First-principles data

| Crystal | Symmetry | Functional | Result |
|---|---|---|---|
| Ca2BiNiO6 | P21/m | r²SCAN+U | 11 component of the elastic stiffness tensor in Voigt notation 201 GPa; 12 component of the elastic stiffness tensor in Voigt notation 89.4 GPa; 13 component of the elastic stiffness tensor in Voigt notation 96.0 GPa; 22 component of the elastic stiffness tensor in Voigt notation 206 GPa; 23 component of the elastic stiffness tensor in Voigt notation 96.4 GPa; 33 component of the elastic stiffness tensor in Voigt notation 209 GPa |
| SrSn(AsO4)2 | #147 | DFT-r2SCAN | 11 component of the elastic stiffness tensor in Voigt notation 87.9 GPa; 12 component of the elastic stiffness tensor in Voigt notation 24.8 GPa; 13 component of the elastic stiffness tensor in Voigt notation 36.5 GPa; 33 component of the elastic stiffness tensor in Voigt notation 78.5 GPa; 44 component of the elastic stiffness tensor in Voigt notation 34.2 GPa; 14 component of the elastic stiffness tensor in Voigt notation 3.1 GPa |
| orthorhombic Mo2NiB2 | - | DFT-r2SCAN | 11 component of the elastic stiffness tensor in Voigt notation 539 GPa; 12 component of the elastic stiffness tensor in Voigt notation 209 GPa; 13 component of the elastic stiffness tensor in Voigt notation 237 GPa; 22 component of the elastic stiffness tensor in Voigt notation 560 GPa; 23 component of the elastic stiffness tensor in Voigt notation 157 GPa; 33 component of the elastic stiffness tensor in Voigt notation 537 GPa |
| FeNiP4 | P2/m | DFT-r2SCAN | 44 component of the elastic stiffness tensor in Voigt notation 99.6 GPa; 55 component of the elastic stiffness tensor in Voigt notation 170 GPa; 66 component of the elastic stiffness tensor in Voigt notation 175 GPa; 15 component of the elastic stiffness tensor in Voigt notation 1.2 GPa; 25 component of the elastic stiffness tensor in Voigt notation 9.0 GPa; 35 component of the elastic stiffness tensor in Voigt notation -3.1 GPa |
| Rb2AgLuF6 | #87 | DFT-r2SCAN | 11 component of the elastic stiffness tensor in Voigt notation 55.3 GPa; 12 component of the elastic stiffness tensor in Voigt notation 35.5 GPa; 13 component of the elastic stiffness tensor in Voigt notation 39.2 GPa; 33 component of the elastic stiffness tensor in Voigt notation 73.6 GPa; 44 component of the elastic stiffness tensor in Voigt notation 2.9 GPa; 66 component of the elastic stiffness tensor in Voigt notation 15.0 GPa |
| ZnSe3O9 | #9 | DFT-r2SCAN | 11 component of the elastic stiffness tensor in Voigt notation 49.2 GPa; 12 component of the elastic stiffness tensor in Voigt notation 17.7 GPa; 13 component of the elastic stiffness tensor in Voigt notation 31.1 GPa; 22 component of the elastic stiffness tensor in Voigt notation 50.5 GPa; 23 component of the elastic stiffness tensor in Voigt notation 21.4 GPa; 33 component of the elastic stiffness tensor in Voigt notation 32.5 GPa |
| Mg2SiO4 | #70 | DFT-r2SCAN | 11 component of the elastic stiffness tensor in Voigt notation 199 GPa; 12 component of the elastic stiffness tensor in Voigt notation 48.9 GPa; 13 component of the elastic stiffness tensor in Voigt notation 115 GPa; 22 component of the elastic stiffness tensor in Voigt notation 283 GPa; 23 component of the elastic stiffness tensor in Voigt notation 44.3 GPa; 33 component of the elastic stiffness tensor in Voigt notation 326 GPa |
| Au2ZnIn | #11 | DFT-r2SCAN | 46 component of the elastic stiffness tensor in Voigt notation 9.1 GPa |
| SrMgGe3 | #63 | DFT-r2SCAN | 11 component of the elastic stiffness tensor in Voigt notation 86.6 GPa; 12 component of the elastic stiffness tensor in Voigt notation 32.3 GPa; 13 component of the elastic stiffness tensor in Voigt notation 20.0 GPa; 22 component of the elastic stiffness tensor in Voigt notation 69.6 GPa; 23 component of the elastic stiffness tensor in Voigt notation 38.8 GPa; 33 component of the elastic stiffness tensor in Voigt notation 117 GPa |
| NiPt6Al | #69 | DFT-r2SCAN | 11 component of the elastic stiffness tensor in Voigt notation 423 GPa; 12 component of the elastic stiffness tensor in Voigt notation 170 GPa; 13 component of the elastic stiffness tensor in Voigt notation 177 GPa; 22 component of the elastic stiffness tensor in Voigt notation 298 GPa; 23 component of the elastic stiffness tensor in Voigt notation 257 GPa; 33 component of the elastic stiffness tensor in Voigt notation 272 GPa |
| RuRhPd | P4/nmm | DFT-r2SCAN | 11 component of the elastic stiffness tensor in Voigt notation 491 GPa; 12 component of the elastic stiffness tensor in Voigt notation 116 GPa; 13 component of the elastic stiffness tensor in Voigt notation 179 GPa; 33 component of the elastic stiffness tensor in Voigt notation 367 GPa; 44 component of the elastic stiffness tensor in Voigt notation 132 GPa; 66 component of the elastic stiffness tensor in Voigt notation 98.2 GPa |
| Ca(SCN)2 | #15 | DFT-r2SCAN | 46 component of the elastic stiffness tensor in Voigt notation -9.9 GPa |
| VPd6Pt2 | #69 | DFT-r2SCAN | 11 component of the elastic stiffness tensor in Voigt notation 263 GPa; 12 component of the elastic stiffness tensor in Voigt notation 183 GPa; 13 component of the elastic stiffness tensor in Voigt notation 192 GPa; 22 component of the elastic stiffness tensor in Voigt notation 268 GPa; 23 component of the elastic stiffness tensor in Voigt notation 178 GPa; 33 component of the elastic stiffness tensor in Voigt notation 257 GPa |
| CaSb10O10S6 | C2/c | DFT-r2SCAN | 11 component of the elastic stiffness tensor in Voigt notation 49.4 GPa; 12 component of the elastic stiffness tensor in Voigt notation 15.5 GPa; 13 component of the elastic stiffness tensor in Voigt notation 22.3 GPa; 22 component of the elastic stiffness tensor in Voigt notation 58.4 GPa; 23 component of the elastic stiffness tensor in Voigt notation 12.5 GPa; 33 component of the elastic stiffness tensor in Voigt notation 40.6 GPa |
| BaAg2GeS4 | I222 | DFT-r2SCAN | 11 component of the elastic stiffness tensor in Voigt notation 104 GPa; 12 component of the elastic stiffness tensor in Voigt notation 42.6 GPa; 13 component of the elastic stiffness tensor in Voigt notation 34.0 GPa; 22 component of the elastic stiffness tensor in Voigt notation 50.1 GPa; 23 component of the elastic stiffness tensor in Voigt notation 25.6 GPa; 33 component of the elastic stiffness tensor in Voigt notation 54.7 GPa |
| Ba12P5N2 | #12 | r²SCAN+rVV10 | 46 component of the elastic stiffness tensor in Voigt notation 2.8 GPa |